| compound | space group | theory | result |
|---|---|---|---|
| K2NaInI6 | R3 | r2SCAN+rVV10 | In quadrupolar coupling constant C_Q (absolute value) 6.32 MHz; max. NQR freq. (In) 1.05 MHz |
| PdPt4B | C2/c | r²SCAN | B quadrupolar coupling constant C_Q (absolute value) 0.448 MHz; max. NQR freq. (B) 0.224 MHz |
| rhombohedral BaSrPtSi | No. 160 | r2SCAN+rVV10 | Sr quadrupolar coupling constant C_Q (absolute value) 5.66 MHz; max. NQR freq. (Sr) 0.943 MHz; asymmetry parameter of the electric field gradient at Si 0.00 |
| Na4Ga3Si3O12Cl | P-43n | r²SCAN | O quadrupolar coupling constant C_Q (absolute value) 4.78 MHz; max. NQR freq. (O) 1.38 MHz; electric field gradient V_zz at Cl 0.00 ×10²¹ V/m² |
| VNiPt4 | C2/m | r²SCAN | Ni quadrupolar coupling constant C_Q (absolute value) 6.17 MHz; max. NQR freq. (Ni) 3.19 MHz |
| orthorhombic GdCu2 | No. 74 | r²SCAN | Cu quadrupolar coupling constant C_Q (absolute value) 18.9 MHz; max. NQR freq. (Cu) 9.46 MHz |
| trigonal PaNpVO6 | No. 163 | r2SCAN+U | O quadrupolar coupling constant C_Q (absolute value) 1.87 MHz; max. NQR freq. (O) 0.528 MHz |
| tetragonal RbScSe4 | No. 125 | r2SCAN+rVV10 | Sc quadrupolar coupling constant C_Q (absolute value) 6.53 MHz; max. NQR freq. (Sc) 1.40 MHz; electric field gradient V_zz at Se 52.2 ×10²¹ V/m²; asymmetry parameter of the electric field gradient at Se 0.18 |
| rhombohedral K2Hf(OH)6 | No. 148 | r2SCAN+rVV10 | Hf quadrupolar coupling constant C_Q (absolute value) 503 MHz; max. NQR freq. (Hf) 108 MHz; electric field gradient V_zz at O 10.2 ×10²¹ V/m²; asymmetry parameter of the electric field gradient at O 0.20; O quadrupolar coupling constant C_Q (absolute value) 6.30 MHz; max. NQR freq. (O) 1.87 MHz |
| rhombohedral Bi2GeTe4 | No. 166 | r2SCAN+rVV10 | Ge quadrupolar coupling constant C_Q (absolute value) 2.30 MHz; max. NQR freq. (Ge) 0.383 MHz |
| monoclinic C10H14F3NO3S | No. 4 | r2SCAN+rVV10 | S quadrupolar coupling constant C_Q (absolute value) 36.2 MHz; max. NQR freq. (S) 18.8 MHz |
| BaScPt2Zn | I-4m2 | r²SCAN | Sc quadrupolar coupling constant C_Q (absolute value) 11.1 MHz; max. NQR freq. (Sc) 2.38 MHz; electric field gradient V_zz at Zn 1.44 ×10²¹ V/m²; asymmetry parameter of the electric field gradient at Zn 0.00; Zn quadrupolar coupling constant C_Q (absolute value) 4.25 MHz; max. NQR freq. (Zn) 1.27 MHz |
| triclinic C9H10ClNO | No. 2 | r2SCAN+rVV10 | N quadrupolar coupling constant C_Q (absolute value) 1.88 MHz; max. NQR freq. (N) 1.62 MHz; electric field gradient V_zz at Cl 35.0 ×10²¹ V/m²; asymmetry parameter of the electric field gradient at Cl 0.07; Cl quadrupolar coupling constant C_Q (absolute value) 69.2 MHz; max. NQR freq. (Cl) 34.6 MHz |
| Ba2Sr2Ga3 | C2/m | r²SCAN | Sr quadrupolar coupling constant C_Q (absolute value) 40.9 MHz; max. NQR freq. (Sr) 6.82 MHz |
| Cs2NaFe(CN)6 | P21/c | r²SCAN | Na quadrupolar coupling constant C_Q (absolute value) 0.416 MHz; max. NQR freq. (Na) 0.233 MHz; electric field gradient V_zz at Fe 12.2 ×10²¹ V/m²; asymmetry parameter of the electric field gradient at Fe 0.10 |
| tetragonal Ac3Nb2N5S2 | No. 139 | r²SCAN | S quadrupolar coupling constant C_Q (absolute value) 4.77 MHz; max. NQR freq. (S) 2.39 MHz |
| trigonal KSrPuBr6 | No. 163 | r2SCAN+U | Sr quadrupolar coupling constant C_Q (absolute value) 11.7 MHz; max. NQR freq. (Sr) 1.96 MHz; electric field gradient V_zz at Br -8.22 ×10²¹ V/m²; asymmetry parameter of the electric field gradient at Br 0.80; Br quadrupolar coupling constant C_Q (absolute value) 61.3 MHz; max. NQR freq. (Br) 33.8 MHz |
| tetragonal Sr2ScO3Br | No. 129 | r2SCAN+rVV10 | Br quadrupolar coupling constant C_Q (absolute value) 12.9 MHz; max. NQR freq. (Br) 6.47 MHz |
| orthorhombic KLiThS3 | No. 63 | r2SCAN+rVV10 | Li quadrupolar coupling constant C_Q (absolute value) 0.052 MHz; max. NQR freq. (Li) 0.028 MHz; electric field gradient V_zz at Th 19.2 ×10²¹ V/m²; asymmetry parameter of the electric field gradient at Th 0.96; Th quadrupolar coupling constant C_Q (absolute value) 1440 MHz; max. NQR freq. (Th) 384 MHz |
| monoclinic CaPdZn11 | No. 12 | r²SCAN | Pd quadrupolar coupling constant C_Q (absolute value) 13.5 MHz; max. NQR freq. (Pd) 3.57 MHz |
| hexagonal CsTbS2 | No. 194 | r2SCAN+rVV10 | S quadrupolar coupling constant C_Q (absolute value) 0.274 MHz; max. NQR freq. (S) 0.137 MHz |
| tetragonal Sr2Ir3CuSn4 | No. 115 | r²SCAN | Cu quadrupolar coupling constant C_Q (absolute value) 15.6 MHz; max. NQR freq. (Cu) 7.82 MHz |
| hexagonal SrCaPd4Sn2 | No. 187 | r²SCAN | Ca quadrupolar coupling constant C_Q (absolute value) 2.51 MHz; max. NQR freq. (Ca) 0.537 MHz; electric field gradient V_zz at Sn 19.2 ×10²¹ V/m²; asymmetry parameter of the electric field gradient at Sn 0.00 |
| rhombohedral CsMgMn2I8 | No. 148 | r2SCAN+U+rVV10 | Mg quadrupolar coupling constant C_Q (absolute value) 0.236 MHz; max. NQR freq. (Mg) 0.071 MHz; electric field gradient V_zz at Mn -0.33 ×10²¹ V/m²; asymmetry parameter of the electric field gradient at Mn 0.00; Mn quadrupolar coupling constant C_Q (absolute value) 2.66 MHz; max. NQR freq. (Mn) 0.797 MHz |
| tetragonal BaAl2Te4 | No. 97 | r2SCAN+rVV10 | Al quadrupolar coupling constant C_Q (absolute value) 1.24 MHz; max. NQR freq. (Al) 0.360 MHz; electric field gradient V_zz at Te -25.2 ×10²¹ V/m²; asymmetry parameter of the electric field gradient at Te 0.40 |
| C8H8BrClO | P21/c | r2SCAN+rVV10 | Br quadrupolar coupling constant C_Q (absolute value) 527 MHz; max. NQR freq. (Br) 264 MHz; electric field gradient V_zz at Cl 34.8 ×10²¹ V/m²; asymmetry parameter of the electric field gradient at Cl 0.09; Cl quadrupolar coupling constant C_Q (absolute value) 68.8 MHz; max. NQR freq. (Cl) 34.4 MHz |
| orthorhombic CsRb2PbBr5 | No. 71 | r2SCAN+rVV10 | Rb quadrupolar coupling constant C_Q (absolute value) 8.90 MHz; max. NQR freq. (Rb) 4.47 MHz; electric field gradient V_zz at Pb 4.56 ×10²¹ V/m²; asymmetry parameter of the electric field gradient at Pb 0.43 |
| orthorhombic InBF4 | No. 31 | r²SCAN | B quadrupolar coupling constant C_Q (absolute value) 0.147 MHz; max. NQR freq. (B) 0.073 MHz |
| cubic SrNiP | No. 198 | r²SCAN | Ni quadrupolar coupling constant C_Q (absolute value) 7.16 MHz; max. NQR freq. (Ni) 3.58 MHz; electric field gradient V_zz at P -0.39 ×10²¹ V/m²; asymmetry parameter of the electric field gradient at P 0.00 |
| ScCoAl | P-62m | r²SCAN | Al quadrupolar coupling constant C_Q (absolute value) 3.01 MHz; max. NQR freq. (Al) 0.889 MHz |
| monoclinic MgPd4Cu | No. 12 | r²SCAN | Cu quadrupolar coupling constant C_Q (absolute value) 5.28 MHz; max. NQR freq. (Cu) 2.68 MHz |
| Nb2Co2AlSb | I-42d | r²SCAN | Co quadrupolar coupling constant C_Q (absolute value) 32.9 MHz; max. NQR freq. (Co) 6.38 MHz; electric field gradient V_zz at Al -0.44 ×10²¹ V/m²; asymmetry parameter of the electric field gradient at Al 0.00; Al quadrupolar coupling constant C_Q (absolute value) 1.54 MHz; max. NQR freq. (Al) 0.463 MHz |